Calculated properties

RbCdNpTe3 (space group P21/m) / r2SCAN+rVV10 / distance to the convex hull 22 meV per atom / cohesive energy (E_coh) 3.54 eV/atom / crystal density 5.98 g cm⁻³ / ΔEf with SOC -1.034 eV/atom
NaAlF4(010) grown on Ca3Ti2O7(100) / r2SCAN+rVV10 / W_sep 0.60 J/m^2 / shortest interfacial contact distance 2.31 Å / interface dipole (ID) -0.18 eV
Cs4CdZnPb2 (space group C2/m) / PBEsol / computed minimum direct band gap 0.358 eV
Ag3Sn (101) (space group I4/mmm), top layer Ag, then Ag and Sn and, on the other side, top layer Ag, then Sn / r²SCAN / average surface formation energy 0.83 J/m^2 / directionally averaged mean tensile surface stress f 0.7 N/m
Ca2Cu3NiAs4 (space group P-4m2) / HSE03 / density of states N(E) averaged over approximately EF ± 0.4 eV 0.331 states/eV per atom
Na2MnSnI6 (space group R3) / HSE06 / computed minimum direct band gap 2.99 eV / computed energy gap including spin-orbit interaction 2.80 eV
BaAuGa2Ge (space group P4mm) / r²SCAN / Ge-site Vzz -9.54 ×10²¹ V/m² / Ge-site field-gradient asymmetry parameter 0.06 / magnitude of the Ge quadrupole coupling constant 45.2 MHz / maximum germanium nuclear quadrupole resonance (NQR) frequency 7.54 MHz
Nb17V6Tc8O16 (space group P4mm) / r²SCAN / E_f -1.60 eV/atom
Mg2VNi3Sb3 (space group Cc) / r²SCAN / V-site Vzz -1.14 ×10²¹ V/m² / V-site field-gradient asymmetry parameter 0.40 / magnitude of the V quadrupole coupling constant 1.43 MHz / maximum vanadium nuclear quadrupole resonance (NQR) frequency 0.301 MHz
barium tetratitanate (001) (space group Pmmn), top layer 2 O, then O, from the bulk band edges / r²SCAN / E_vac − E_CBM 4.31 eV
MgNi4O8 (space group R-3m), at 300 K / r2SCAN+U / a-axis lattice thermal conductivity of a single 100 nm grain 24 W m⁻¹ K⁻¹ / intragranular κ_lat along the b axis (grain size 100 nm) 24 W m⁻¹ K⁻¹ / c-axis lattice thermal conductivity of a single 100 nm grain 4.8 W m⁻¹ K⁻¹
La2MoO6 (space group I41/acd), antisite Mo on the La sublattice (MoLa), in the growth that favours it most / r2SCAN with HSE06 band edges / defect formation energy of the +3 charge state for EF at the valence band edge -5.83 eV / defect formation energy of the +2 charge state for EF at the valence band edge -3.38 eV / defect formation energy of the +1 charge state for EF at the valence band edge -0.88 eV / defect formation energy of the 0 charge state for EF at the valence band edge 2.48 eV
Sr3AcMn2O8 (space group Amm2), at 600 K / r2SCAN+U / phonon frequency at which cumulative κ_lat reaches 50% of the total 66 cm^-1 / phonon frequency at which cumulative κ_lat reaches 90% of the total 420 cm^-1
Ag(NH3)2F·2NH3 (space group Pnna) / HSE06 / computed band gap Eg 4.45 eV
CuU3O10 (space group P-1) / r²SCAN / Cu RMS displacement per axis at 0 K 0.043 Å / U RMS displacement per axis at 0 K 0.027 Å / O RMS displacement per axis at 0 K 0.064 Å
LiTaH4 (space group P4/mmm) / r²SCAN / Li-site Vzz -0.06 ×10²¹ V/m² / Li-site field-gradient asymmetry parameter 0.00 / magnitude of the Li quadrupole coupling constant 0.055 MHz / maximum lithium nuclear quadrupole resonance (NQR) frequency 0.028 MHz / Ta-site Vzz 7.05 ×10²¹ V/m² / Ta-site field-gradient asymmetry parameter 0.00
PtCo8 (space group I4/mmm) / PBEsol / density of states N(E) averaged over approximately EF ± 0.2 eV 1.080 states/eV per atom / spin polarisation near the Fermi level -66.22 % / largest atomic spin magnetic moment 1.660 μB
Ba2SrSb2 (space group P4/mbm) / HSE06 / computed band gap Eg 0.00 eV
Cs2LiAlAs2 (space group Ibam) / HSE06 / computed band gap Eg 2.13 eV
amorphous La–Al–O (20 at.% La, 20 at.% Al and 60 at.% O), interstitial B (B_i), mean over sites / HSE06 (remark: this method missed its lab check; a learned potential made the glass) / vertical CTL (+2 → +3) vs. VBM 2.04 eV / vertical transition level (+2 → +3), depth below the conduction band minimum 3.23 eV / vertical CTL (+1 → +2) vs. VBM 1.25 eV / vertical transition level (+1 → +2), depth below the conduction band minimum 4.01 eV
bilayer of SnPS3 / r2SCAN+rVV10 / normal stiffness per unit area 37.3 GPa/nm / interlayer shear force constant per unit area 9.85 GPa/nm / interlayer gap between outermost atomic planes 3.10 Å
Mg5ZnGe3O12 (space group P1) / SevenNet-l3i5 (machine-learned potential) / Voigt–Reuss–Hill shear modulus 29.82 GPa / VRH Young's modulus 81.31 GPa / maximum zone-centre vibrational frequency of the computational cell 770.4 cm^-1 / Zn2GeO4–Mg2GeO4 mixing energy (R-3 endmembers as reference) -1.197 meV per atom / ν_VRH 0.363 / longitudinal sound velocity vl (polycrystalline) 6.377 km s⁻¹
Ag15In4Ga (space group P4/mmm) / r²SCAN / V/N 18.1 Å3/atom
Ta2VRu (space group P4/mmm) / r²SCAN / imaginary part of the interband dielectric function at 0.5 eV 62 / imaginary part of the interband dielectric function at 0.75 eV 51 / imaginary part of the interband dielectric function at 1 eV 47 / imaginary part of the interband dielectric function at 1.25 eV 39 / imaginary part of the interband dielectric function at 1.5 eV 30 / imaginary part of the interband dielectric function at 2 eV 21
Cs5P2I (space group I4/mcm) / r2SCAN+rVV10 / VB1–VB2 splitting 0.00 eV
SrCo3O(PO4)3 (space group P21/m) / r2SCAN+U / second-order elastic constant C46 1.7 GPa
K2CaThTe4 (space group P2/m) / HSE06 / computed minimum direct band gap 1.94 eV / computed energy gap including spin-orbit interaction 1.69 eV / computed minimum direct band gap with spin-orbit coupling 1.69 eV
K2BaIrO4 (space group I-4m2) / r²SCAN / conduction-band effective mass 2.74 m_0
PdGeSb (space group P21/c) / r²SCAN / ρ × λ (worst axis) 77.3 ×10⁻¹⁶ Ω m²
antimonene/In2Se3-tet vdW heterojunction / HSE06 with r2SCAN's spin-orbit shift / computed bandgap of In2Se3-tet 1.50 eV / computed bandgap of antimonene 1.47 eV
Hf10CuSb5 (space group I422), 121Sb nuclear gamma resonance (NGR) spectrum / r²SCAN / average Mössbauer isomer shift (IS) referenced to InSb 2.53 mm/s
BaHOBr (space group P63mc) / PBEsol / conduction-band effective mass 0.36 m_0